Calculated properties

Pt2EuLa (Amm2); DFT-r2SCAN; worst-axis ρ0λ 20.6 ×10⁻¹⁶ Ω m²; current spin polarization -26 %
AgCu3 (Pmmm); DFT-r2SCAN; worst-axis ρ0λ 8.26 ×10⁻¹⁶ Ω m²
PtPd2Ba (R-3m); DFT-r2SCAN; worst-axis ρ0λ 41.7 ×10⁻¹⁶ Ω m²
Sn3Pt2Sr3 (C2/m); DFT-r2SCAN; worst-axis ρ0λ 36.6 ×10⁻¹⁶ Ω m²
Sr2Rh2Zn3 (C2/m); DFT-r2SCAN; worst-axis ρ0λ 28.1 ×10⁻¹⁶ Ω m²
Zn4Ag2Mg3 (C2/m); DFT-r2SCAN; worst-axis ρ0λ 24.1 ×10⁻¹⁶ Ω m²
PtCoFe2 (P4/mmm); DFT-r2SCAN; worst-axis ρ0λ 40.4 ×10⁻¹⁶ Ω m²
Ba2RhPd3Sb4 (P-4m2); DFT-r2SCAN; worst-axis ρ0λ 109 ×10⁻¹⁶ Ω m²
Sn2Pd7Y (I4/mmm); DFT-r2SCAN; worst-axis ρ0λ 18.5 ×10⁻¹⁶ Ω m²
Zn2Rh3Y (P6/mmm); DFT-r2SCAN; worst-axis ρ0λ 16.4 ×10⁻¹⁶ Ω m²
Hf3Sc (P6_3/mmc); DFT-r2SCAN; worst-axis ρ0λ 21.1 ×10⁻¹⁶ Ω m²
CrMo5Nb6 (Immm); DFT-r2SCAN; worst-axis ρ0λ 13.5 ×10⁻¹⁶ Ω m²
SnNi15Hf4 (P4/mmm); DFT-r2SCAN; worst-axis ρ0λ 136 ×10⁻¹⁶ Ω m²
RhCa3C4 (C2/m); DFT-r2SCAN; worst-axis ρ0λ 72.0 ×10⁻¹⁶ Ω m²
Mg3Rh2Pt (P4/mmm); DFT-r2SCAN; worst-axis ρ0λ 13.0 ×10⁻¹⁶ Ω m²
Al3AuLa2 (Fmmm); DFT-r2SCAN; worst-axis ρ0λ 34.7 ×10⁻¹⁶ Ω m²
Fe4TiZr2As4 (Pm); DFT-r2SCAN; worst-axis ρ0λ 98.9 ×10⁻¹⁶ Ω m²
RuRh6Ga (P4/mmm); DFT-r2SCAN; worst-axis ρ0λ 17.3 ×10⁻¹⁶ Ω m²
Sc2Ti2CBi2 (I4/mmm); DFT-r2SCAN; worst-axis ρ0λ 47.4 ×10⁻¹⁶ Ω m²
RhCa2N2 (C2/m); DFT-r2SCAN; worst-axis ρ0λ 339 ×10⁻¹⁶ Ω m²
Pt12ScY3 (P4/mmm); DFT-r2SCAN; worst-axis ρ0λ 16.1 ×10⁻¹⁶ Ω m²
AuRhMn2N (P4/mmm); DFT-r2SCAN; worst-axis ρ0λ 23.6 ×10⁻¹⁶ Ω m²
Pd4ZrAs2 (P4_2/mnm); DFT-r2SCAN; worst-axis ρ0λ 16.8 ×10⁻¹⁶ Ω m²
ordered Zr0.25Ti0.75Ni3 (P4/mmm); DFT-r2SCAN; worst-axis ρ0λ 72.6 ×10⁻¹⁶ Ω m²
Ga3InPt4La2 (P-4m2); DFT-r2SCAN; worst-axis ρ0λ 28.8 ×10⁻¹⁶ Ω m²
CrBi2Se4 (C2/m); r²SCAN+rVV10; worst-axis ρ0λ 215 ×10⁻¹⁶ Ω m²; current spin polarization 100 %
Sn3Cu2Ca2 (Cmcm); DFT-r2SCAN; worst-axis ρ0λ 44.6 ×10⁻¹⁶ Ω m²
Ag3PtCa4 (P4/mmm); DFT-r2SCAN; worst-axis ρ0λ 12.4 ×10⁻¹⁶ Ω m²
Zn2Ir7Sr3 (R-3m); DFT-r2SCAN; worst-axis ρ0λ 107 ×10⁻¹⁶ Ω m²; current spin polarization 21 %
In2ZnY2 (Amm2); DFT-r2SCAN; worst-axis ρ0λ 20.3 ×10⁻¹⁶ Ω m²; current spin polarization -16 %
SnNi6Se2 (I4mm); DFT-r2SCAN; worst-axis ρ0λ 84.0 ×10⁻¹⁶ Ω m²; current spin polarization 6 %
NiNbSe5 (Cmcm); r²SCAN+rVV10; worst-axis ρ0λ 320 ×10⁻¹⁶ Ω m²